Computed values

HSE06 + spin-orbit coupling predicts that holes in BaCaMgAsP (Cmc21) has a highest power factor over relaxation time (300 K) of 4.6 ×10¹⁰ W/(m K² s), a highest power factor over relaxation time (600 K) of 13 ×10¹⁰ W/(m K² s) and a highest power factor over relaxation time (900 K) of 21 ×10¹⁰ W/(m K² s).